Simulation summary

tetragonal K1 O2 Pa1 Se1 [P4mm]
functional: r2SCAN
splitting of the top two valence bands: 0.00 eV

Ca6Sb2AsP [P21/c]
functional: r2SCAN+rVV10
splitting of the top two valence bands: 0.02 eV

trigonal RbTlCaBr$_{6}$ (rubidium thallium calcium bromide) [P-31c]
functional: r2SCAN+rVV10
splitting of the top two valence bands: 0.00 eV

KCaTbBr6 [P-31c]
functional: r2SCAN+rVV10
splitting of the top two valence bands: 0.00 eV